DFT results

Heusler MgPd2In was studied in DFT-r2SCAN, where its width of the spectral range with hyperbolic behavior equals 0.00 eV, its chroma √(a*² + b*²) equals 29, its lightness in CIE L*a*b* colour space equals 82, its colour coordinate a* equals 6, its yellowness (b*) equals 29 and its lowest of the three principal plasma energies equals 8.02 eV. Lu2PdPt (space group Fm-3m) was studied in DFT-r2SCAN, where its width of the spectral range with hyperbolic behavior equals 0.00 eV, its chroma √(a*² + b*²) equals 18, its lightness in CIE L*a*b* colour space equals 77, its colour coordinate a* equals 7, its yellowness (b*) equals 17 and its lowest of the three principal plasma energies equals 6.47 eV. Within r2SCAN+rVV10, Hf2Zr2C3Cl2 (space group P-3m1) is found to have a width of the spectral range with hyperbolic behavior of 0.10 eV, a chroma √(a*² + b*²) of 6, a lightness in CIE L*a*b* colour space of 59, a colour coordinate a* of 1, a yellowness (b*) of 6 and a lowest of the three principal plasma energies of 0.63 eV. tetragonal AuO2 (space group P42/mnm, tetragonal) was studied in DFT-r2SCAN, where its width of the spectral range with hyperbolic behavior equals 0.00 eV, its chroma √(a*² + b*²) equals 25, its lightness in CIE L*a*b* colour space equals 61, its colour coordinate a* equals 25, its yellowness (b*) equals 4 and its lowest of the three principal plasma energies equals 3.99 eV. cubic Li2PtGa (space group F-43m, cubic) was studied in DFT-r2SCAN, where its width of the spectral range with hyperbolic behavior equals 0.00 eV, its chroma √(a*² + b*²) equals 13, its lightness in CIE L*a*b* colour space equals 90, its colour coordinate a* equals -1, its yellowness (b*) equals 13 and its lowest of the three principal plasma energies equals 7.56 eV. Nb2B3 (space group Cmcm) was studied in DFT-r2SCAN, where its width of the spectral range with hyperbolic behavior equals 0.00 eV, its chroma √(a*² + b*²) equals 3, its lightness in CIE L*a*b* colour space equals 78, its colour coordinate a* equals 0.00, its yellowness (b*) equals 3 and its lowest of the three principal plasma energies equals 4.81 eV. cubic Pt3CuGa8 (space group Pm-3m, cubic) was studied in DFT-r2SCAN, where its width of the spectral range with hyperbolic behavior equals 0.00 eV, its chroma √(a*² + b*²) equals 22, its lightness in CIE L*a*b* colour space equals 84, its colour coordinate a* equals 6, its yellowness (b*) equals 21 and its lowest of the three principal plasma energies equals 7.38 eV.